Simulation summary

According to r2SCAN, from the Fermi surface, KBaBi2O6 (space group I-42m) has a directionally averaged Drude plasma energy of 3.85 eV.